First-principles data

formula	space group	system	method	remark	result	observed
Hg₆Ge₂O₇	C2/m, no. 12	-	DFT-HSE06	-	computed band gap 2.46 eV	-
β-Ga₂O₃	-	indium incorporated on the gallium sublattice adjacent to carbon incorporated on the oxygen sublattice (InGa–CO)	DFT-HSE06	-	transition level above valence band (0/-1) 3.74 eV; transition level below conduction band (0/-1) 0.44 eV; transition level above valence band (-1/-2) 3.77 eV; transition level below conduction band (-1/-2) 0.41 eV	-
Zr2NbNi2	Immm	-	DFT-HSE06	-	formation energy -0.17 eV/atom	-
Fe₂P₃S	Pm, no. 6	-	DFT-r2SCAN	-	bulk modulus 160 GPa	-
B₆P	R-3m, no. 166	-	B3LYP	-	Debye temperature 1409 K	Debye temperature 1160 K (boron carbide type, from elastic constants, sound velocities)
hcp Cd	-	pressure: 4.5 GPa	optB88-vdW	-	lowest optical phonon at the zone centre (negative if imaginary) 51.45 cm⁻¹	-
YMgNi10	Pmmm	-	DFT-r2SCAN	-	site moments (Y) -0.08 μB	-
BaZn2Ge2	I4/mmm	(114) surface	DFT-r2SCAN	-	work function 3.47 eV	-
BiScO₃/BaₓPb₁₋ₓTiO₃ (x = 0.5) (substrate: Ba₀.₅Pb₀.₅TiO₃(001))	-	-	a dielectric-dependent hybrid + SOC	this method failed a lab check: barrier for electrons	electron barrier from the first layer into the second -1.090 eV	-
ZnMoTeO6	P21212	-	r2SCAN and r2SCAN+rVV10	-	largest Pockels coefficient 4.45 pm/V; largest n3r 40.6 pm/V; largest n3r over the permittivity along the field 3.18 pm/V	-
P6/mmm NbB2(10-11) on Fm-3m Rb2Te(110)	-	-	r2SCAN+rVV10 with HSE06 band edges	this method failed a lab check: a barrier's change between two metals on one substrate	electron barrier 0.63 eV; hole barrier 1.89 eV	-
AgPa₃N₄S₂	P-3m1, no. 164	-	DFT-HSE06	-	formation energy -1.75 eV/atom	-
La₄Zr₃O₁₂	P1, no. 1	zirconium interstitial (Zrᵢ), under the most favorable growth conditions for the defect	r2SCAN with HSE06 band edges	-	formation energy with Fermi level at valence band top (charge -2) 12.60 eV	-
KBeH₃	P6₃/mmc, no. 194	-	DFT-HSE06	-	computed band gap 3.01 eV	-
amorphous Al61Si39 oxynitride with 14% N	-	-	DFT-r2SCAN	a learned potential made the glass	formation energy -2.730 eV/atom	-
NaIrH2Cl8	C2/m	-	r2SCAN+rVV10	-	electron density of states mass 16 m_e; effective density of conduction states at 300 K 1.5e+21 per cm³; distance to the next conduction band of its spin 0.00 eV; hole mass 4.6 m_e; hole density of states mass 4.6 m_e; effective density of valence states at 300 K 2.5e+20 per cm³	-
In₂HfF₆	P-3m1, no. 164	-	DFT-r2SCAN	-	electron density of states mass 1.1 m_e; effective density of conduction states at 300 K 3e+19 per cm³; distance to the next conduction band 2.23 eV; hole mass 0.34 m_e; hole density of states mass 0.51 m_e; effective density of valence states at 300 K 9.2e+18 per cm³	-
KAu	Pm-3m, no. 221	-	DFT-r2SCAN	-	permittivity at 633 nm (ε1) 12; permittivity at 633 nm (ε2) 1.1	-
LaZn₉In₂	R-3m, no. 166	-	DFT-r2SCAN	-	absorption of a small sphere in water (400 to 700 nm) 8.2 μm²/μm³; absorption of a small sphere in water (700 to 1350 nm) 2.1 μm²/μm³	-
La5Cu6	Cmmm	-	DFT-r2SCAN	-	mean Bader charge (La) 1.13 e; mean Bader charge (Cu) -0.95 e	-
Pt₁₄CuGa	Amm2, no. 38	-	DFT-r2SCAN	-	states at the Fermi level 1.29 per eV per atom	-
HfPtS₂Se₂	P3m1, no. 156	-	r2SCAN-L	doubtful: it includes the strain energy of another functional's geometry	formation energy -1.01 eV/atom	-
InSn₃I₈	R-3m, no. 166	-	r2SCAN+rVV10	-	sizes of spin moments (with spin-orbit coupling, In) 0.24 μB	-
SrIn₂GeSi	P3m1, no. 156	-	DFT-HSE06	-	computed band gap with spin-orbit coupling 0.00 eV	-